compound; symmetry; theory; result
TlAg2IF2; P21/m; r2SCAN meta-GGA; volume 22.3 Å³/atom
Ag3AuTe2; Ibam; r²SCAN+rVV10; "reflectance (450 nm) 45 %; reflectance (550 nm) 43 %; reflectance (633 nm) 43 %; reflectance (650 nm) 43 %"
Sr2NbMoO6; Fm-3m, #225; r²SCAN+U shifted to the HSE06 gap; "direct absorption at 589 nm 0.14 per μm; efficiency of an ideal solar cell 0.5 μm thick by direct absorption 6.3 %"
Ba3PtIn2; C2/c, #15; r2SCAN meta-GGA; "mean Bader basin volume (Ba) 33.3 Å³; mean Bader basin volume (Pt) 39.8 Å³; mean Bader basin volume (In) 42.4 Å³"